crystal; space group; case; method; theoretical electronic band gap [eV]; experiment
C10H12N2O2; P-1; -; HSE06; 3.56; -
Ti2CrCo; P4/mmm; -; HSE06; 0.00; -
Cs2PuCl6; P-3m1; +1.6% biaxial strain in the (11-20) plane; HSE06; 3.06; -
LuCu2O4; C2/c; -; HSE06; 1.83; -
ordered Mg0.5Zn0.5IrGa; P-3m1; -; BEEF-vdW; 0.00; -
SrAu2SiS3Se; P1; -; HSE06; 2.18; -
CaCuMg14O16; P4/mmm; -; HSE06; 2.44; -
MnGa15As15Se; Cm; -; HSE06; 1.14; -
La2YBiTe2; Imm2; -; HSE12; 0.00; -
BaPb2; P-3m1; -; LDA (VWN)+SOC; 0.00; -
gamma-Ge3N4; Fd-3m; using the r²SCAN-relaxed structure; DD-r2SCANH with spin-orbit coupling; 3.77; -
BeZn3S2Se2; R3m; -; r2SCAN; 2.39; -
Sc2SiTe; R-3m; -; HSE06; 0.00; -
KLaO2; P6_3/mmc; -; HSE06; 5.24; -
W8Sb16O47S; P1; -; r2SCANh; 2.17; -
La2Se3; Pnma; -; HSE06; 1.13; La2Se3 (I-43d): band gap = 2.3 eV